First-principles data

When Sc3Zr2Sb3 (P63/mcm, no. 193) is calculated with DFT-r2SCAN, the L* (CIELAB colour) is 71, the CIELAB a* is -1, the CIELAB b* is 3 and the CIELAB chroma is 3.

We ran DFT-r2SCAN on Ag2AuSb (P4/mmm, no. 123) and found that its L* (CIELAB colour) is 85, its CIELAB a* is 0.00, its CIELAB b* is 4 and its CIELAB chroma is 4.

When ScAuGa (Pnma, no. 62) is calculated with DFT-r2SCAN, the L* (CIELAB colour) is 74, the CIELAB a* is -1, the CIELAB b* is 4 and the CIELAB chroma is 4.